DFT results

Q: What does MS2 give for TiInAs2 (space group P3m1) (remark: another spin order may be lower)?
A: The net moment is 1.00 μB/formula unit.

Task: estimate the r2SCAN meta-GGA result for NaAuF4 (space group I4/mcm).
Answer: net moment 0.00 μB/formula unit

Q: What does r2SCAN meta-GGA give for NaFeSe2O6 (space group P21/c)?
A: The net magnetic moment is 0.00 μB/formula unit.

Q: What does r2SCAN meta-GGA give for NbTiScO6 (space group P42)?
A: The total magnetic moment is 0.00 μB per formula unit.

Task: estimate the r2SCAN meta-GGA result for Ti3B (space group Pmn21).
Answer: net moment 0.00 μB/formula unit

Task: estimate the r²SCAN+U+rVV10 result for Mo2Ta2Co6O17 (space group R32).
Answer: total spin moment 0.00 μB/formula unit

Task: estimate the r2SCAN meta-GGA result for BaSrSb2O6 (space group R3).
Answer: net magnetic moment 0.00 μB/formula unit

Q: What does r²SCAN+rVV10 give for InZn2CuSe4 (space group I-4)?
A: The net moment is 0.00 μB per formula unit.

Q: What does r2SCAN meta-GGA give for Os4YSb12 (space group Im-3)?
A: The total magnetic moment is 0.00 μB/formula unit.

Q: What does DFT (PBEsol) give for AuRhLaSi (space group Cmcm)?
A: The net magnetic moment is 0.00 μB per formula unit.

Q: What does r2SCAN meta-GGA give for HgLi2S2 (space group I4/mmm)?
A: The net magnetic moment is 0.00 μB/formula unit.

Q: What does DFT-LDA give for CdNi2Co (space group P4/mmm) (remark: another spin order may be lower)?
A: The total spin moment is 2.49 μB/formula unit.

Q: What does r²SCAN+U+rVV10 give for MnCuRbBr6 (space group C2)?
A: The magnetic moment per formula unit is 5.00 μB.

Q: What does r2SCAN meta-GGA give for In4GeSe4 (space group Pa-3)?
A: The magnetic moment is 0.00 μB/formula unit.

Task: estimate the r2SCAN meta-GGA result for Ni5Ce (space group P6/mmm).
Answer: total spin moment 1.13 μB/formula unit

Task: estimate the r²SCAN+rVV10 result for UMgTl2Te4 (space group P2/m).
Answer: net moment 0.00 μB per formula unit